Simulation summary

compound & symmetry & theory & result \\
\hline
AgTeSe$_{2}$ & I4mm & DFT (r2SCAN) & Se 4p PDOS per atom integrated over occupied states 4.4; E$_{F}$-referenced center of mass of the occupied Se 4p partial DOS -3.43 eV \\
KCuSnCl6 & P-31c & r2SCAN+rVV10 & Sn 5p PDOS per atom integrated over occupied states 1.7; Cl 3p PDOS per atom integrated over occupied states 5.5; occupied Cl 3p band center relative to the valence band maximum -4.08 eV \\
Sc$_{3}$CuAu$_{2}$In$_{3}$ & P$\bar{6}$2m & DFT (r2SCAN) & Sc 3d PDOS per atom integrated over occupied states 1.9; E$_{F}$-referenced center of mass of the occupied Sc 3d partial DOS -2.18 eV; Cu 3d PDOS per atom integrated over occupied states 9.7; E$_{F}$-referenced center of mass of the occupied Cu 3d partial DOS -3.69 eV; Au 5d PDOS per atom integrated over occupied states 9.5; E$_{F}$-referenced center of mass of the occupied Au 5d partial DOS -5.42 eV \\
Sc2MnZnC & P4/mmm & DFT (r2SCAN) & Sc 3d PDOS per atom integrated over occupied states 2.0; E$_{F}$-referenced center of mass of the occupied Sc 3d partial DOS -2.01 eV; Mn 3d PDOS per atom integrated over occupied states 5.6; E$_{F}$-referenced center of mass of the occupied Mn 3d partial DOS -2.95 eV; Zn 3d PDOS per atom integrated over occupied states 9.9; E$_{F}$-referenced center of mass of the occupied Zn 3d partial DOS -7.05 eV \\
Sc$_{4}$Ir$_{2}$PdGa & R$\bar{3}$m & DFT (r2SCAN) & Ga 4s PDOS per atom integrated over occupied states 1.3; E$_{F}$-referenced center of mass of the occupied Ga 4s partial DOS -6.87 eV; Ga 4p PDOS per atom integrated over occupied states 2.6; E$_{F}$-referenced center of mass of the occupied Ga 4p partial DOS -2.77 eV \\
Ca$_{3}$LaFe$_{4}$O$_{12}$ & Pm & r2SCAN+U & O 2p PDOS per atom integrated over occupied states 5.1; E$_{F}$-referenced center of mass of the occupied O 2p partial DOS -2.97 eV \\
Co$_{6}$AuP$_{4}$ & P$\bar{6}$m2 & DFT (r2SCAN) & Co 3d PDOS per atom integrated over occupied states 8.0; E$_{F}$-referenced center of mass of the occupied Co 3d partial DOS -2.30 eV; Au 5d PDOS per atom integrated over occupied states 9.5; E$_{F}$-referenced center of mass of the occupied Au 5d partial DOS -5.39 eV; P 3p PDOS per atom integrated over occupied states 3.7; E$_{F}$-referenced center of mass of the occupied P 3p partial DOS -5.81 eV \\
BiGaSe & P3m1 & r2SCAN+rVV10 & Bi 6s PDOS per atom integrated over occupied states 1.9; E$_{F}$-referenced center of mass of the occupied Bi 6s partial DOS -10.71 eV; Bi 6p PDOS per atom integrated over occupied states 3.0; E$_{F}$-referenced center of mass of the occupied Bi 6p partial DOS -2.31 eV; Ga 4s PDOS per atom integrated over occupied states 1.1; E$_{F}$-referenced center of mass of the occupied Ga 4s partial DOS -7.02 eV \\
La6Bi5Te & C2/m & r2SCAN+rVV10 & La 5d PDOS per atom integrated over occupied states 2.0; La 4f PDOS per atom integrated over occupied states 0.2; E$_{F}$-referenced center of mass of the occupied La 4f partial DOS -1.74 eV; Bi 6s PDOS per atom integrated over occupied states 1.6; E$_{F}$-referenced center of mass of the occupied Bi 6s partial DOS -10.69 eV; Bi 6p PDOS per atom integrated over occupied states 3.7 \\
MgRh$_{3}$B & Amm2 & DFT (r2SCAN) & Rh 4d PDOS per atom integrated over occupied states 8.3; E$_{F}$-referenced center of mass of the occupied Rh 4d partial DOS -2.83 eV; B 2p PDOS per atom integrated over occupied states 2.4; E$_{F}$-referenced center of mass of the occupied B 2p partial DOS -4.83 eV \\
PdPtAl$_{2}$ & Fm$\bar{3}$m & DFT (r2SCAN) & Pd 4d PDOS per atom integrated over occupied states 9.4; E$_{F}$-referenced center of mass of the occupied Pd 4d partial DOS -4.09 eV; Pt 5d PDOS per atom integrated over occupied states 9.1; E$_{F}$-referenced center of mass of the occupied Pt 5d partial DOS -4.41 eV; Al 3p PDOS per atom integrated over occupied states 2.2; E$_{F}$-referenced center of mass of the occupied Al 3p partial DOS -4.82 eV \\
TiMnRuRh & F$\bar{4}$3m & DFT (r2SCAN) & Rh 4d PDOS per atom integrated over occupied states 8.3; E$_{F}$-referenced center of mass of the occupied Rh 4d partial DOS -3.08 eV \\
PdPt$_{2}$Al$_{2}$ & P4/mbm & DFT (r2SCAN) & Pd 4d PDOS per atom integrated over occupied states 9.4; E$_{F}$-referenced center of mass of the occupied Pd 4d partial DOS -2.44 eV; Pt 5d PDOS per atom integrated over occupied states 9.1; E$_{F}$-referenced center of mass of the occupied Pt 5d partial DOS -4.17 eV; Al 3p PDOS per atom integrated over occupied states 2.2; E$_{F}$-referenced center of mass of the occupied Al 3p partial DOS -4.60 eV \\
ordered MgPdIn$_{0.5}$Ga$_{0.5}$ & Pmc2$_{1}$ & DFT (r2SCAN) & Pd 4d PDOS per atom integrated over occupied states 9.5; E$_{F}$-referenced center of mass of the occupied Pd 4d partial DOS -3.42 eV; In 5s PDOS per atom integrated over occupied states 1.2; E$_{F}$-referenced center of mass of the occupied In 5s partial DOS -5.68 eV; In 5p PDOS per atom integrated over occupied states 2.2; E$_{F}$-referenced center of mass of the occupied In 5p partial DOS -3.37 eV \\
Fe(CF$_{3}$SO$_{3}$)$_{2}$·6H$_{2}$O & P$\bar{1}$ & r2SCAN+U+rVV10 & S 3p PDOS per atom integrated over occupied states 1.3; occupied S 3p band center relative to the valence band maximum -7.91 eV; O 2p PDOS per atom integrated over occupied states 4.9; occupied O 2p band center relative to the valence band maximum -5.42 eV; F 2p PDOS per atom integrated over occupied states 4.9; occupied F 2p band center relative to the valence band maximum -7.28 eV \\
triclinic Br$_{8}$CoFe$_{2}$Tl & P1 & r2SCAN+U+rVV10 & Tl 6s PDOS per atom integrated over occupied states 2.0; occupied Tl 6s band center relative to the valence band maximum -3.71 eV; Tl 6p PDOS per atom integrated over occupied states 0.8; Co 3d PDOS per atom integrated over occupied states 7.3; occupied Co 3d band center relative to the valence band maximum -3.99 eV; Fe 3d PDOS per atom integrated over occupied states 6.1 \\
C2HO2Br3 & C2/c & r2SCAN+rVV10 & C 2p PDOS per atom integrated over occupied states 2.0; occupied C 2p band center relative to the valence band maximum -5.54 eV; H 1s PDOS per atom integrated over occupied states 0.4; occupied H 1s band center relative to the valence band maximum -8.05 eV; O 2p PDOS per atom integrated over occupied states 4.5; occupied O 2p band center relative to the valence band maximum -4.06 eV \\
La$_{2}$NbRh$_{4}$As$_{3}$ & P$\bar{4}$m2 & DFT (r2SCAN) & Rh 4d PDOS per atom integrated over occupied states 8.2; E$_{F}$-referenced center of mass of the occupied Rh 4d partial DOS -3.10 eV; As 4s PDOS per atom integrated over occupied states 1.5; E$_{F}$-referenced center of mass of the occupied As 4s partial DOS -12.04 eV; As 4p PDOS per atom integrated over occupied states 3.5; E$_{F}$-referenced center of mass of the occupied As 4p partial DOS -4.34 eV \\
Ca$_{2}$NiIr$_{3}$Ge$_{4}$ & P$\bar{4}$m2 & DFT (r2SCAN) & Ge 4p PDOS per atom integrated over occupied states 3.0; E$_{F}$-referenced center of mass of the occupied Ge 4p partial DOS -4.02 eV \\
K2Au2P2Se6 & C2/m & r2SCAN+rVV10 & K 3p PDOS per atom integrated over occupied states 6.0; occupied K 3p band center relative to the valence band maximum -13.49 eV; Au 5d PDOS per atom integrated over occupied states 9.6; occupied Au 5d band center relative to the valence band maximum -3.20 eV; P 3p PDOS per atom integrated over occupied states 3.0; Se 4p PDOS per atom integrated over occupied states 4.5 \\
Ba$_{3}$Sn$_{4}$ & P4$_{2}$/mnm & DFT (r2SCAN) & Ba 5p PDOS per atom integrated over occupied states 6.0; occupied Ba 5p band center relative to the valence band maximum -14.07 eV; Sn 5s PDOS per atom integrated over occupied states 1.6; occupied Sn 5s band center relative to the valence band maximum -6.99 eV; Sn 5p PDOS per atom integrated over occupied states 3.3; occupied Sn 5p band center relative to the valence band maximum -1.94 eV \\
K$_{3}$PmBi$_{2}$Se$_{6}$ & C2/m & r2SCAN+rVV10 & Se 4p PDOS per atom integrated over occupied states 4.8; occupied Se 4p band center relative to the valence band maximum -1.44 eV \\
CuC$_{2}$N$_{3}$ (copper(I) dicyanamide) & Cmcm & r2SCAN+rVV10 & Cu 3d PDOS per atom integrated over occupied states 9.6; occupied Cu 3d band center relative to the valence band maximum -1.12 eV; C 2p PDOS per atom integrated over occupied states 1.9; occupied C 2p band center relative to the valence band maximum -5.29 eV; N 2p PDOS per atom integrated over occupied states 3.5; occupied N 2p band center relative to the valence band maximum -4.67 eV \\
C$_{11}$H$_{15}$NO$_{4}$ & P2$_{1}$ & r2SCAN+rVV10 & N 2p PDOS per atom integrated over occupied states 3.6; occupied N 2p band center relative to the valence band maximum -7.29 eV \\